First-principles data

| Compound | Symmetry | Case | Functional | (S²σ/τ)_max at T = 300 K [×10¹⁰ W/(m K² s)] | (S²σ/τ)_max at T = 600 K [×10¹⁰ W/(m K² s)] | (S²σ/τ)_max at T = 900 K [×10¹⁰ W/(m K² s)] |
|---|---|---|---|---|---|---|
| Zn3WN4 | Pmn2_1, No. 31 | negative charge carriers (e⁻) | r2SCAN + spin-orbit coupling | 17 | 32 | 37 |